crystal  space group  case  theory  remark  result
Y2ZnSe  R-3m, rhombohedral  -  r²SCAN  -  DOS(E_F) 0.51 per eV per atom
La2In3  Fdd2, orthorhombic  -  r²SCAN  -  La 5d partial density of states at the Fermi level per eV per La atom 1.24; La 4f partial density of states at the Fermi level per eV per La atom 0.11; In 5s partial density of states at the Fermi level per eV per In atom 0.042; In 5p partial density of states at the Fermi level per eV per In atom 0.43
Mg2ZnO3  Cmc21, orthorhombic  O(i)  r2SCAN with HSE06 band edges  further charges may be stable  (+/0) level's depth below the conduction band minimum 3.64 eV
Mg2FeRh5Si2  P4/mbm, tetragonal  -  r²SCAN  -  volume per atom 14.5 Å3/atom
Ta4Mo3 (11-20) surface  R3m, rhombohedral  4.5 Å film  EAM (force field)  -  specific surface energy 2.12 J/m²
YAgAl2  C2/m, monoclinic  V(Al)^{0}, 36-atom cell, from the pure elements  PET-MAD-S 1.6 (machine-learned potential)  -  energy of formation 1.74 eV
HfNi6Al  P4/mmm  -  r²SCAN  -  intensity reflection coefficient at 450 nm 57 %; intensity reflection coefficient at 550 nm 63 %; intensity reflection coefficient at 633 nm 67 %; intensity reflection coefficient at 650 nm 66 %
α-mercury(I) molybdate  -  -  r2SCAN+rVV10 and r2SCAN  -  strongest infrared line wavenumber 583 cm^-1; integrated intensity of the strongest infrared absorption band 3814 km/mol; total integrated IR intensity 8426 km/mol; frequency of the highest polar LO mode 900 cm^-1
MoNi5Zn4  P4/mmm, tetragonal  -  r²SCAN  metallic, and in good metals electrons carry most of the heat  Pugh's ratio B/G 2.21; longitudinal sound velocity 5.70 km s⁻¹; transverse acoustic velocity 3.03 km s⁻¹; average speed of sound 3.38 km s⁻¹; T_Debye 442 K; minimum lattice thermal conductivity κ_min 1.3 W m-1 K-1
amorphous Si54Al46 oxynitride with 45% N  -  -  r2SCAN+rVV10  a learned potential made the glass  mass density 2.950 g/cm³; elastic modulus 170.236 GPa; avg. CN of cations 4.115; average bond length d_avg 1.762 Å; per-atom formation energy -2.150 eV atom⁻¹
MgZr2In  Fmmm, orthorhombic  -  r²SCAN  -  volume per atom 21.8 Å3/atom
KEuCu2Te4  P4mm  (001) surface, ending in half a plane of K over 2 Te and, on the other side, ending in half a plane of K over Te  r2SCAN+rVV10  -  average surface energy 0.46 J/m²; directionally averaged mean tensile surface stress f -0.1 N/m
Mg2Sc3Ag  P4/mmm  -  HSE06  -  volume per atom 22.2 Å3/atom
BaMg4Au  Pmma, orthorhombic  -  r²SCAN  -  V_zz at the Ba nucleus -5.07 ×10²¹ V/m²; barium electric field gradient (EFG) asymmetry parameter 0.88; absolute value of eQV_zz/h at the barium nucleus 28.9 MHz; highest-frequency Ba NQR line 16.2 MHz
Ti4Rh5Zn  P4/mmm, tetragonal  -  r²SCAN  -  ΔE_f -0.79 eV atom⁻¹
tetragonal BaAu2O4(110)/rhombohedral Al2O3(01-12) stack  -  -  r2SCAN+rVV10  -  interfacial work of separation 1.57 J/m²; d_min (film–substrate) 1.80 Å; interface dipole potential 0.0203 eV